Computed values

When TaNbN2 (Cm) is calculated with DFT-PBEsol, the unit cell volume is 205.4 Å³ and the number of formula units Z is 4.
When RbNa2Sc(PO4)2 (P-3m1) is calculated with DFT-r2SCAN, the unit cell volume is 181.4 Å³ and the number of atoms in the cell is 14.